Within DFT (r2SCAN), SrPt2 (space group Fd-3m) is found to have a unscreened plasma energy of free electrons of 4.47 eV, a plasmonic quality −ε1/ε2 at 633 nm of 0.49, a sunlight absorbed by an opaque piece of 40 %, a daylight through a 10 nm film of 27 % and a mean interband ε2 from 800 to 2500 nm of 27. Cs3BiSe3 (space group P213) (at 300 K) was studied in r2SCAN+rVV10, where its frequency below which heat is carried (50%) equals 13 cm-1 and its frequency below which heat is carried (90%) equals 54 cm-1.